Simulation summary

Task: estimate the rVV10 result for BiSb3P4S4 in P1.
Answer: unit-cell volume 326.7 Å³ and number of formula units Z 1